Task: estimate the SevenNet-0 (machine-learned potential) result for Pd8In [#139].
Answer: volume of the conventional unit cell (18 atoms) 288.1 Å³ and volume per atom 16.00 Å³

Q: What does r2SCAN give for Ir2TaGa [#139]?
A: The volume of the conventional unit cell (8 atoms) is 119.8 Å³.

Task: estimate the PBE result for AlB2-type BaGa2 [P6/mmm].
Answer: volume of the conventional unit cell 88.73 Å³ and number of atoms in the cell 3

Q: What does HSE06+D3 give for MgGe4S2 [#164]?
A: The volume of the conventional unit cell (7 atoms) is 147.7 Å³.